Computed values

According to r2SCAN meta-GGA, orthorhombic W2RbO5 in Pnma has a total magnetic moment per formula unit of 0.00 μB.
At the DFT (PBEsol) level, tetragonal Fe2Sr2OSe2F2 in I4/mmm (remark: other calculations of this phase find no net moment) shows a net moment per formula unit of 7.69 μB.
According to DFT (PBEsol), trigonal Al2LiC2 in P-3m1 has a total spin moment of 0.00 μB/formula unit.
At the HSE06 hybrid DFT level, tetragonal Ag2BaGeS4 in I-42m shows a magnetic moment of 0.00 μB/formula unit.